Computed values

Compound & Symmetry & Case & Functional & Frequency below which phonons contribute 50% of κ$_{L}$ [1/cm] & Frequency below which phonons contribute 90% of κ$_{L}$ [1/cm] \\
\hline
CaZnCo2F8 & Cmmm & at 300 K & r2SCAN+U & 71 & 213 \\